Calculated properties

Within r2SCAN+rVV10, AlSb (space group Pnnm) is found to have a total spin moment per formula unit of 0.00 μB.
Within r2SCAN+rVV10, PdNi2O4 (space group Cmmm, no. 65) is found to have a total magnetic moment of 0.00 μB per formula unit.
Within r²SCAN, ZrVAs (space group Pnma) is found to have a total magnetic moment of 0.00 μB per formula unit.
Al3Ni12Hf (space group P4/mmm, no. 123) was studied in GGA-PBE, where its magnetic moment equals 1.95 μB per formula unit.
AlMoGe (space group Fdd2, no. 43) was studied in r²SCAN, where its net magnetic moment equals 0.00 μB per formula unit.
Within r2SCAN+rVV10, ZrMgI6 (space group P-31c, no. 163) is found to have a magnetic moment per formula unit of 0.00 μB.
Within HSEsol, Ag8In8Te7Se8I (space group C2) is found to have a magnetic moment of 0.00 μB per formula unit.
ThCa2B6C6 (space group Pbam, no. 55) was studied in GGA-PBEsol, where its total magnetic moment equals 0.00 μB per formula unit.